Computed values

At the hybrid DFT (HSE06) level, Sr4Te3S (space group P2/c, No. 13) shows a calculated energy gap of 2.46 eV.
According to DFT (r2SCAN), HfCa6S8 (space group Fm-3m, No. 225) has an energy above hull (E_hull) of 0.0 meV atom⁻¹, a cohesive energy of 5.17 eV atom⁻¹, a crystallographic density Dx of 3.11 g/cc and a spin-orbit-corrected formation energy per atom of -2.338 eV atom⁻¹.
According to r2SCAN+rVV10 shifted to the HSE06 gap, NpBa2Cs3Se6 (space group C2/m, No. 12) has a calculated absorption threshold measured from the band-gap energy of 0.29 eV, a direct absorption onset at α = 10 μm⁻¹ of 2.10 eV, a direct optical absorption coefficient α at λ = 589 nm of 10 per μm and a η_max of an ideal 0.5 μm thick solar cell (direct transitions only) of 25.9 %.
At the r2SCAN+U level, a neutral Fe vacancy (V_Fe) in Fe4Sr4O11 (space group Cmmm, No. 65) (Fe-rich environment, lattice site 4h, frac. coords 0.25 0 0.5) shows a ΔM_net of 6 μ_B.